Computed values

- MnNpI6 (space group P-31m): r2SCAN+U+rVV10 shifted to the HSE06 gap refractive index at 589 nm (E ⊥ c) 2.48, refractive index n in the crystallographic c direction at λ = 589 nm 2.61
- C15H13Br4NO4 (space group P-1): r2SCAN+rVV10 shifted to the HSE06 gap n(589 nm) at 47° from c 1.64, real part of the refractive index at 589 nm with the electric field 11° off the b axis 1.99, n (λ = 589 nm, E at 35° to a) 2.11
- NaSb (space group P21/c): r2SCAN+rVV10 shifted to the HSE06 gap n (λ = 589 nm, E at 5° to a) 3.88, real part of the refractive index for E ∥ b at 589 nm 3.91, refractive index at 589 nm nearly normal to the ab plane 4.02
- Ba4SbPO (space group I4mm): r2SCAN+rVV10 shifted to the HSE06 gap refractive index at 589 nm (E ⊥ c) 3.06, refractive index n in the crystallographic c direction at λ = 589 nm 3.43
- Sr2H3F (space group Pmc21): r2SCAN shifted to the HSE06 gap refractive index na at 589 nm 1.80, real part of the refractive index for E ∥ b at 589 nm 1.83, refractive index n in the crystallographic c direction at λ = 589 nm 1.82
- CdZn4S5 (space group P3m1): r2SCAN shifted to the HSE06 gap refractive index at 589 nm (E ⊥ c) 2.38, refractive index n in the crystallographic c direction at λ = 589 nm 2.43
- CsK2CrO4 (space group I-42m): r2SCAN+U shifted to the HSE06 gap refractive index at 589 nm (E ⊥ c) 1.76, refractive index n in the crystallographic c direction at λ = 589 nm 1.75
- K4CuP2S8 (space group P-1): r2SCAN+rVV10 shifted to the HSE06 gap n (λ = 589 nm, E at 12° to a) 1.83, real part of the refractive index at 589 nm with the electric field 33° off the b axis 2.02, n(589 nm) at 38° from c 2.23
- AgZnF6 (space group P-31c): r2SCAN shifted to the HSE06 gap refractive index at 589 nm (E ⊥ c) 2.69, refractive index n in the crystallographic c direction at λ = 589 nm 2.93
- KTl2NbO4 (space group Pmn21): r2SCAN+rVV10 shifted to the HSE06 gap refractive index na at 589 nm 2.11, real part of the refractive index for E ∥ b at 589 nm 2.09, refractive index n in the crystallographic c direction at λ = 589 nm 2.16
- Li3ScSe3 (space group R-3): r2SCAN shifted to the HSE06 gap refractive index at 589 nm (E ⊥ c) 2.48, refractive index n in the crystallographic c direction at λ = 589 nm 2.50
- CuFe5(PO4)6 (space group R3): r2SCAN+U shifted to the HSE06 gap refractive index at 589 nm (E ⊥ c) 2.50, refractive index n in the crystallographic c direction at λ = 589 nm 2.61
- Cs3SbBr6 (space group P42/m): r2SCAN+rVV10 shifted to the HSE06 gap refractive index at 589 nm (E ⊥ c) 2.07, refractive index n in the crystallographic c direction at λ = 589 nm 2.06
- NaV3(SO4)2(OH)6 (space group R-3m): r2SCAN+U shifted to the HSE06 gap refractive index at 589 nm (E ⊥ c) 1.79, refractive index n in the crystallographic c direction at λ = 589 nm 1.68
- K3NaZn2F8 (space group P-3m1): r2SCAN shifted to the HSE06 gap refractive index at 589 nm (E ⊥ c) 1.39, refractive index n in the crystallographic c direction at λ = 589 nm 1.41
- BiCrPaO6 (space group P-31c): r2SCAN shifted to the HSE06 gap refractive index at 589 nm (E ⊥ c) 2.49, refractive index n in the crystallographic c direction at λ = 589 nm 2.56